Simulation summary

[PET-OMat-S+D3(BJ) (machine-learned potential)] Au4InGaAl2S8 in Amm2: unit-cell volume = 682.9 Å³, number of atoms in the cell = 32
[PET-OMAD-S (machine-learned potential)] SrAg₅ in P6/mmm: unit-cell volume = 124.9 Å³, number of atoms in the cell = 6
[PBEsol] BaInGa3 in I-4m2: unit-cell volume (Z = 2) = 234.9 Å³, volume per atom = 23.49 Å³
[PBEsol] Sc₃YB₂N₆ in Cm: unit-cell volume (24 atoms) = 346.9 Å³
[r2SCAN] Ta11Cr in Cmmm: unit-cell volume = 421.7 Å³, number of atoms in the cell = 24
[r2SCAN+rVV10] YScSe3 in Imm2: unit-cell volume = 265.1 Å³, number of formula units Z = 2
[MACE-MPA-0 (machine-learned potential)] GaSb₂ in Pa-3: unit-cell volume = 314.2 Å³, number of atoms in the cell = 12
[rVV10] Pb₂Br₂ICl in Pm: unit-cell volume = 219.3 Å³, number of formula units Z = 1
[r2SCAN] Cd₂PdPuO₆ in C2/m: unit-cell volume = 278.2 Å³, number of formula units Z = 2
[TPSS] L10 NiFe: unit-cell volume = 21.91 Å³, number of formula units Z = 1
[SevenNet-0 (machine-learned potential)] PdNi₃Ge₂Si₂ in Pm: unit-cell volume = 109.3 Å³, number of formula units Z = 1, volume per atom = 13.66 Å³
[r2SCAN] Pt₅Cu₄As in P-1: unit-cell volume = 140.5 Å³, number of formula units Z = 1, volume per atom = 14.05 Å³